Calculated properties

## LaRhNi [Imma, #74]
MGGAC results
near-Fermi-level density of states (DOS, window half-width ≈ 0.2 eV): 0.619 states/eV per atom

## Mg5Y [P4/mmm, #123]
DFT (LDA) results
near-Fermi-level density of states (DOS, window half-width ≈ 0.2 eV): 0.625 states/eV per atom

## Sc3AuGa3Ge2 [P-62m, #189]
r2SCAN+rVV10 results
near-Fermi-level density of states (DOS, window half-width ≈ 0.2 eV): 0.505 states/eV per atom

## Co2Sn3(0001) slab [P6_3/mmc, #194], 6.3 Å slab
optB88-vdW results
remark: doubtful
near-Fermi-level density of states (DOS, window half-width ≈ 0.2 eV): 0.633 states/eV per atom

## Sc2Ti3N4 [P-3m1], +1% biaxial strain in the (0001) plane
DFT (r2SCAN) results
near-Fermi-level density of states (DOS, window half-width ≈ 0.2 eV): 0.411 states/eV per atom
strain-induced change in total energy: 3.129 meV atom⁻¹
average in-plane stress (tensile positive): 4.819 GPa

## B19′ TiPd(010) slab, 13.6 Å slab
hybrid DFT (HSE06) results
near-Fermi-level density of states (DOS, window half-width ≈ 0.2 eV): 0.770 states/eV per atom

## MgMnAu2 [Fm-3m]
TM results
near-Fermi-level density of states (DOS, window half-width ≈ 0.2 eV): 0.410 states/eV per atom
average Fermi velocity: 8.686 10⁵ m/s
degree of spin polarisation around EF: -30.33 %
maximum local spin moment: 3.926 Bohr magnetons

## AuSn2 [R-3m, #166]
hybrid DFT (HSE06) results
remark: doubtful
near-Fermi-level density of states (DOS, window half-width ≈ 0.2 eV): 0.480 states/eV per atom
average Fermi velocity: 10.53 10⁵ m/s

## MnPt8 [I4/mmm, #139], strained +2.25% in shear between [100] and [001]
vdW-DF-cx results
near-Fermi-level density of states (DOS, window half-width ≈ 0.2 eV): 1.234 states/eV per atom
degree of spin polarisation around EF: 26.03 %
maximum local spin moment: 3.745 Bohr magnetons

## NbW6Mo5(001) slab [Immm, #71], 20.1 Å slab
DFT (r2SCAN) results
remark: doubtful
near-Fermi-level density of states (DOS, window half-width ≈ 0.2 eV): 0.574 states/eV per atom

## ordered TiTa0.5Nb0.5N2 [I4/mmm, #139]
DFT-PBEsol results
near-Fermi-level density of states (DOS, window half-width ≈ 0.2 eV): 0.451 states/eV per atom
Voigt–Reuss–Hill shear modulus: 181.8 GPa
VRH Young's modulus: 459.6 GPa
c11: 725.0 GPa
c12: 119.0 GPa
c13: 127.3 GPa

## Co2Ag3Cu2 [C2/m, #12]
DFT-PBEsol results
near-Fermi-level density of states (DOS, window half-width ≈ 0.2 eV): 0.978 states/eV per atom
degree of spin polarisation around EF: -69.78 %
maximum local spin moment: 1.627 Bohr magnetons

## Ta2Nb2C5 [Cm, #8], (001) plane strained biaxially by +1.2%
TM results
near-Fermi-level density of states (DOS, window half-width ≈ 0.2 eV): 0.389 states/eV per atom

## TiNiZn5 [P4/mmm, #123], (001) plane strained biaxially by +0.8%
DFT (r2SCAN) results
near-Fermi-level density of states (DOS, window half-width ≈ 0.2 eV): 0.412 states/eV per atom
average in-plane stress (tensile positive): 0.529 GPa

## Hf2TiN2 [R-3m, #166]
DFT (r2SCAN) results
remark: doubtful: the average over energy may be far from the value at the Fermi level itself, and can even change the other way
near-Fermi-level density of states (DOS, window half-width ≈ 0.2 eV): 0.399 states/eV per atom

## NiAs-type NbS
LAK results
near-Fermi-level density of states (DOS, window half-width ≈ 0.2 eV): 0.681 states/eV per atom
average Fermi velocity: 5.275 10⁵ m/s

## ZrIrCu [Cmcm, #63]
OFR2 results
near-Fermi-level density of states (DOS, window half-width ≈ 0.2 eV): 0.569 states/eV per atom

## Hf2FeRh [P4/mmm, #123]
WC results
near-Fermi-level density of states (DOS, window half-width ≈ 0.2 eV): 0.604 states/eV per atom
average Fermi velocity: 4.382 10⁵ m/s
degree of spin polarisation around EF: 35.55 %
maximum local spin moment: 1.006 Bohr magnetons

## IrRhCuGa [F-43m, #216]
hybrid DFT (HSE06) results
near-Fermi-level density of states (DOS, window half-width ≈ 0.2 eV): 0.464 states/eV per atom
average Fermi velocity: 7.417 10⁵ m/s
Voigt–Reuss–Hill shear modulus: 96.95 GPa
VRH Young's modulus: 255.1 GPa
c11: 315.3 GPa
c12: 187.8 GPa

## Co2NiCdN [P4/mmm, #123], same cell size and shape as Co2NiZnN
r2SCAN-L results
near-Fermi-level density of states (DOS, window half-width ≈ 0.2 eV): 0.732 states/eV per atom
degree of spin polarisation around EF: -53.63 %
maximum local spin moment: 1.067 Bohr magnetons

## Ta2Zn2C [R-3m, #166]
BEEF-vdW results
near-Fermi-level density of states (DOS, window half-width ≈ 0.2 eV): 0.413 states/eV per atom

## Co2PtNi2(001) slab [C2/m, #12], 8.1 Å slab
DFT-PBEsol results
near-Fermi-level density of states (DOS, window half-width ≈ 0.2 eV): 1.422 states/eV per atom
degree of spin polarisation around EF: -70.37 %
maximum local spin moment: 2.036 Bohr magnetons

## Fe2CoAl2Ga2 [Fmmm, #69], (001) in-plane biaxial strain of -4.5%, no out-of-plane cell relaxation
DFT (r2SCAN) results
near-Fermi-level density of states (DOS, window half-width ≈ 0.2 eV): 0.343 states/eV per atom
strain-induced change in total energy: 81.39 meV atom⁻¹
average in-plane stress (tensile positive): -25.21 GPa

## ZrSe3 [Cmcm], -3% biaxial strain in the (010) plane
GFN1-xTB (tight binding) results
remark: doubtful: it relaxed to a cell whose proportions differ from the given one's by over 8%
near-Fermi-level density of states (DOS, window half-width ≈ 0.2 eV): 0.545 states/eV per atom
strain-induced change in total energy: 11.54 meV atom⁻¹
average in-plane stress (tensile positive): -4.484 GPa